{"formula": "IrPb2", "sg": "Fm-3m", "xc": "LDA", "unit cell volume (12 atoms) [Å³]": 282.3}
{"formula": "Pb2IrF8", "sg": "C2/m", "xc": "r²SCAN", "unit cell volume [Å³]": 359.0, "number of atoms in the cell": 22, "volume per atom [Å³]": 16.32}
{"formula": "ordered Si₀.₅Ge₂.₅C", "sg": "P3m1", "xc": "r²SCAN+rVV10", "cell volume V (8 atoms) [Å³]": 144.6, "volume per atom [Å³]": 18.08}
{"formula": "Zr3Cu4Ge4", "sg": "Immm", "xc": "PBEsol", "unit cell volume [Å³]": 338.6, "number of formula units Z": 2}
{"formula": "W3MoS8", "sg": "Imm2", "xc": "GFN1-xTB (tight binding)", "volume of the unit cell [Å³]": 411.8, "number of formula units Z": 2}
{"formula": "Ti₄Mn₁₆AlGa₃", "sg": "P-43m", "xc": "r²SCAN", "remark": "doubtful: the cells may be in different spin or electronic states, so their differences needn't come from the stated change", "cell volume [Å³]": 296.5, "number of atoms in the cell": 24}
{"formula": "Y5O7", "sg": "C2/m", "xc": "r²SCAN", "unit cell volume (24 atoms) [Å³]": 327.6}
{"formula": "Na₄LiNi₅O₁₀", "sg": "C2/m", "xc": "r²SCAN+U", "volume of the conventional unit cell [Å³]": 383.6, "number of formula units Z": 2}
{"formula": "MgCo", "sg": "P4/nmm", "xc": "r²SCAN", "volume of the unit cell (Z = 2) [Å³]": 61.80}
{"formula": "Sm₂As₄O₉", "sg": "P-1", "xc": "PBE0", "volume of the conventional unit cell [Å³]": 471.9, "number of atoms in the cell": 30, "volume per atom [Å³]": 15.73}
{"formula": "A15 triniobium aluminide", "sg": "Pm-3n", "xc": "r²SCAN", "conventional cell volume [Å³]": 139.4, "number of formula units Z": 2}
{"formula": "MoNiCu₅", "sg": "Cm", "xc": "r²SCAN", "volume of the conventional unit cell [Å³]": 167.4, "number of formula units Z": 2}
{"formula": "CaGa₂", "sg": "R-3m", "xc": "PBEsol", "volume of the conventional unit cell (hexagonal axes) [Å³]": 431.4, "number of atoms in the cell": 18}
{"formula": "GaP (gallium(III) phosphide)", "sg": "Pa-3", "xc": "GFN1-xTB (tight binding)", "unit cell volume (Z = 8) [Å³]": 335.4}
{"formula": "BaPbO2", "sg": "C2/c", "xc": "r²SCAN", "conventional cell volume [Å³]": 320.8, "number of atoms in the cell": 16, "volume per atom [Å³]": 20.05}
{"formula": "GaB₅N₃Sb₃", "sg": "C2", "xc": "PBE+D3(BJ)", "unit cell volume [Å³]": 437.7, "number of atoms in the cell": 24}
{"formula": "Sr₃ZnO₄", "sg": "Pm-3m", "xc": "PBEsol", "unit-cell volume [Å³]": 123.5, "number of formula units Z": 1}
{"formula": "LaPdAu4", "sg": "F-43m", "xc": "r²SCAN", "conventional cell volume (24 atoms) [Å³]": 479.3}
{"formula": "ThIrSi", "sg": "I4₁md", "xc": "r²SCAN", "unit cell volume (12 atoms) [Å³]": 251.8, "volume per atom [Å³]": 20.98}
{"formula": "Mg2Ge4S3Se3", "sg": "Cm", "xc": "PBEsol", "unit cell volume (24 atoms) [Å³]": 482.5, "volume per atom [Å³]": 20.11}
{"formula": "CsRb₂Bi", "sg": "Fm-3m", "xc": "HSE06", "volume of the conventional unit cell [Å³]": 760.9, "number of atoms in the cell": 16, "volume per atom [Å³]": 47.56}
{"formula": "ferroelectric sodium nitrite", "xc": "r²SCAN", "cell volume V [Å³]": 103.6, "number of atoms in the cell": 8}
{"formula": "SrCuSb", "sg": "P6₃/mmc", "xc": "HISS", "cell volume V (Z = 2) [Å³]": 157.5, "volume per atom [Å³]": 26.26}
{"formula": "RbBiO3", "sg": "Pm-3m", "xc": "r²SCAN", "volume of the unit cell [Å³]": 76.50, "number of atoms in the cell": 5, "volume per atom [Å³]": 15.30}